We ran DFT-r2SCAN on Cu2 Ga2 Hf1 Ir2 Ti1 (No. 115) and found that its average volume per atom is 14.6 Å³/atom.
We ran r2SCAN+rVV10 shifted to the HSE06 gap on Li2SeI6 (R-3) and found that its refractive index extrapolated to infinite wavelength is 2.87, its electronic part of the relative permittivity (ε_el) is 8.22, its real refractive index (589 nm) is 3.68, its birefringence Δn at long wavelengths is 0.024, its optical anisotropy Δn (589 nm) is 0.095 and its direct absorption onset at α = 1 μm⁻¹ is 2.32 eV.
When HfCrGe2 (Pbam) is calculated with DFT-r2SCAN, the density of states at the Fermi level with spin-orbit coupling is 0.54 per eV per atom.
When Ag2NiPdO4 (P2/m) is calculated with r2SCAN+U, the average phonon frequency of the Ag atoms is 120 cm^-1, the average phonon frequency of the Ni atoms is 234 cm^-1, the average phonon frequency of the Pd atoms is 266 cm^-1 and the average phonon frequency of the O atoms is 471 cm^-1.
We ran DFT-PBEsol on carbon diselenide (No. 20) and found that its lowest optical phonon frequency at Γ (imaginary shown as negative) is -56.15 cm^-1.
We ran DFT-HSE06 on Ca3 Fe2 O7 (No. 36) and found that its calculated spin-resolved band gap (one channel) is 2.55 eV.
When Cd3 Sr4 Tl1 (101) (No. 139) is calculated with DFT-r2SCAN, the specific surface energy is 0.62 J/m2.
We ran DFT (LDA) on Ag2 Te3 (No. 71) and found that its average volume per atom is 27.6 Å³/atom.
We ran DFT-PBEsol on Co4N (Pm-3m) (-3% biaxial strain in the (111) plane) and found that its lowest optical phonon frequency at Γ (imaginary shown as negative) is 83.65 cm^-1.
When Mg5 Te6 Zn1 (No. 162) (uniaxial strain ε = +1% along [0001]) is calculated with DFT-HSE06, the average volume per atom is 25.9 Å³/atom.
We ran DFT-r2SCAN on Am1 Fr2 O4 (No. 139) and found that its m_n* parallel to the (001) plane is 2.8 m0.
When holes in Ba3GeO4 (Pmn21) is calculated with HSE06+SOC, the thermoelectric power (TEP) at 300 K with doping of 1e+18 per cubic centimetre is 552 μV/K, the thermoelectric power (TEP) at 300 K with doping of 1e+19 per cubic centimetre is 355 μV/K, the thermoelectric power (TEP) at 300 K with doping of 1e+20 per cubic centimetre is 172 μV/K and the thermoelectric power (TEP) at 300 K with doping of 1e+21 per cubic centimetre is 58 μV/K.